Simulation summary

Compound & Symmetry & Functional & Result \\
\hline
intermetallic HfWGa & Pmmn, #59 & DFT (r2SCAN) & average Bader volume of Hf 15.8 Å³; average Bader volume of W 17.9 Å³; average Bader volume of Ga 18.6 Å³ \\
AcAg$_2$BSe$_4$ & I222, #23 & DFT (r2SCAN) & average Bader volume of Ag 20.9 Å³; average Bader volume of Ac 25.5 Å³; average Bader volume of B 6.7 Å³; average Bader volume of Se 27.6 Å³ \\
Na$_{11}$Li$_5$Ba$_{14}$N$_6$ (sodium lithium barium nitride) & F$\bar{4}$3m, #216 & DFT (r2SCAN) & average Bader volume of Na 48.3 Å³; average Bader volume of Li 11.5 Å³; average Bader volume of Ba 40.3 Å³; average Bader volume of N 21.4 Å³ \\
Fe$_4$Ge (iron germanide) & I4/m, #87 & DFT (r2SCAN) & average Bader volume of Fe 11.5 Å³; average Bader volume of Ge 14.9 Å³ \\
ZnNiGeO$_4$ & Cmcm, #63 & r²SCAN+U & average Bader volume of Zn 10.1 Å³; average Bader volume of Ni 8.9 Å³; average Bader volume of Ge 7.7 Å³; average Bader volume of O 12.2 Å³ \\
NiCuAs (nickel copper arsenide) & P4/nmm, #129 & DFT (r2SCAN) & average Bader volume of Ni 10.5 Å³; average Bader volume of Cu 11.9 Å³; average Bader volume of As 17.4 Å³ \\
intermetallic Mg$_5$NiPd$_2$In$_2$ & P4/mbm, #127 & DFT (r2SCAN) & average Bader volume of Mg 6.7 Å³; average Bader volume of Ni 33.9 Å³; average Bader volume of Pd 30.5 Å³; average Bader volume of In 29.5 Å³ \\
NaAgRuF6 & P-31c & DFT (r2SCAN) & average Bader volume of Na 8.3 Å³; average Bader volume of Ag 20.3 Å³; average Bader volume of Ru 10.7 Å³; average Bader volume of F 15.2 Å³ \\
Sr$_4$Mg$_6$F$_{19}$ (strontium magnesium fluoride) & I23, #197 & DFT (r2SCAN) & average Bader volume of Sr 17.9 Å³; average Bader volume of Mg 4.4 Å³; average Bader volume of F 15.0 Å³ \\
intermetallic CrRh$_5$Al$_4$ & P4/mmm, #123 & DFT (r2SCAN) & average Bader volume of Cr 10.8 Å³; average Bader volume of Rh 20.6 Å³; average Bader volume of Al 4.9 Å³ \\
CsNaHgTe$_2$ (cesium sodium mercury telluride) & I$\bar{4}$m2, #119 & r²SCAN+rVV10 & average Bader volume of Cs 40.3 Å³; average Bader volume of Na 9.3 Å³; average Bader volume of Hg 31.0 Å³; average Bader volume of Te 47.9 Å³ \\
CaYCuS$_3$ (calcium yttrium copper sulfide) & Pnma, #62 & DFT (r2SCAN) & average Bader volume of Ca 13.7 Å³; average Bader volume of Y 14.0 Å³; average Bader volume of Cu 13.1 Å³; average Bader volume of S 27.7 Å³ \\
BaPb$_2$O$_2$Te & P2$_1$/m, #11 & r²SCAN+rVV10 & average Bader volume of Ba 25.9 Å³; average Bader volume of Pb 27.3 Å³; average Bader volume of O 15.3 Å³; average Bader volume of Te 46.1 Å³ \\
Dy3NSe3 & Pnma & DFT (r2SCAN) & average Bader volume of Dy 16.2 Å³; average Bader volume of N 15.9 Å³; average Bader volume of Se 32.4 Å³ \\
Ta3WTe2S6 & Imm2 & r²SCAN+rVV10 & average Bader volume of Ta 13.4 Å³; average Bader volume of W 13.8 Å³; average Bader volume of Te 30.3 Å³; average Bader volume of S 23.4 Å³ \\
ScZrRhIr & F-43m & DFT (r2SCAN) & average Bader volume of Sc 9.9 Å³; average Bader volume of Zr 12.9 Å³; average Bader volume of Rh 21.1 Å³; average Bader volume of Ir 25.0 Å³ \\
MnP3 & Pnma & DFT (r2SCAN) & average Bader volume of Mn 9.9 Å³; average Bader volume of P 16.3 Å³ \\
CaAg$_2$Ge (calcium silver germanide) & Cmc2$_1$, #36 & DFT (r2SCAN) & average Bader volume of Ca 14.1 Å³; average Bader volume of Ag 22.5 Å³; average Bader volume of Ge 23.5 Å³ \\
intermetallic Sr$_4$Rh$_2$Ga$_3$ & C2/m, #12 & DFT (r2SCAN) & average Bader volume of Sr 23.8 Å³; average Bader volume of Rh 27.6 Å³; average Bader volume of Ga 30.2 Å³ \\
intermetallic V$_6$CoNi & Pm$\bar{3}$, #200 & DFT (r2SCAN) & average Bader volume of V 11.2 Å³; average Bader volume of Co 16.1 Å³; average Bader volume of Ni 15.7 Å³ \\
FrLiI$_2$ (francium lithium iodide) & P4/nmm, #129 & r²SCAN+rVV10 & average Bader volume of Fr 45.7 Å³; average Bader volume of Li 4.2 Å³; average Bader volume of I 56.4 Å³ \\
intermetallic SrRh$_2$Zn$_3$ & Cmcm, #63 & DFT (r2SCAN) & average Bader volume of Sr 19.6 Å³; average Bader volume of Rh 21.5 Å³; average Bader volume of Zn 16.1 Å³ \\
Zr2RuGa8 & P4/mmm & DFT (r2SCAN) & average Bader volume of Zr 14.9 Å³; average Bader volume of Ru 18.8 Å³; average Bader volume of Ga 17.2 Å³ \\
KCePdSe$_3$ (potassium cerium palladium selenide) & P2$_1$/m, #11 & r²SCAN+rVV10 & average Bader volume of K 21.1 Å³; average Bader volume of Ce 19.5 Å³; average Bader volume of Pd 19.6 Å³; average Bader volume of Se 34.5 Å³ \\
Sr5P3 & P63/mcm & r²SCAN+rVV10 & average Bader volume of Sr 21.5 Å³; average Bader volume of P 40.3 Å³ \\
intermetallic ZrTaW$_4$ & F$\bar{4}$3m, #216 & DFT (r2SCAN) & average Bader volume of Zr 13.6 Å³; average Bader volume of Ta 16.8 Å³; average Bader volume of W 19.2 Å³ \\
Sn4AsSe3 & I4/mmm & r²SCAN+rVV10 & average Bader volume of Sn 23.0 Å³; average Bader volume of As 27.7 Å³; average Bader volume of Se 28.9 Å³ \\
C12H8S4 & P-1 & r²SCAN+rVV10 & average Bader volume of C 10.5 Å³; average Bader volume of H 6.4 Å³; average Bader volume of S 25.0 Å³ \\
intermetallic Cu$_6$ZnGa$_3$ & P2$_1$/m, #11 & DFT (r2SCAN) & average Bader volume of Cu 12.3 Å³; average Bader volume of Zn 12.3 Å³; average Bader volume of Ga 13.5 Å³ \\
intermetallic PdPtCuIn & F$\bar{4}$3m, #216 & DFT (r2SCAN) & average Bader volume of Pd 16.5 Å³; average Bader volume of Pt 19.7 Å³; average Bader volume of Cu 11.5 Å³; average Bader volume of In 13.9 Å³ \\
C$_{16}$H$_{12}$O$_5$S & P$\bar{1}$, #2 & r²SCAN+rVV10 & average Bader volume of C 10.1 Å³; average Bader volume of H 6.4 Å³; average Bader volume of O 15.9 Å³; average Bader volume of S 6.8 Å³ \\
Cs$_3$ZnH$_5$ (cesium zinc hydride) & I4/mcm, #140 & DFT (r2SCAN) & average Bader volume of Cs 38.9 Å³; average Bader volume of Zn 17.3 Å³; average Bader volume of H 14.7 Å³ \\